Reported measurements

CeCu2Si2 (C/T extrapolated to 0 K) was studied experimentally, and its Sommerfeld coefficient equals 1000 mJ/(mol K²).

As measured, NbC0.845 (partially ordered) is found to have a Sommerfeld coefficient of 3.47 mJ/(mol K²).